[r2SCAN with spin–orbit coupling] CsLiCdP₂O₇ (space group #26): valence spin splitting = 0.00 meV, conduction spin splitting = 0.00 meV
[r2SCAN with spin–orbit coupling] Na₃SbO(PO₄)₂ (space group #19): valence spin splitting = 0.00 meV, conduction spin splitting = 0.00 meV
[r2SCAN with spin–orbit coupling] SrAlSiN₃ (space group #4): valence spin splitting = 0.00 meV, conduction spin splitting = 14 meV
[r2SCAN with spin–orbit coupling] Ca₂(SO₄)₂·H₂O (space group #5): valence spin splitting = 2 meV, conduction spin splitting = 0.00 meV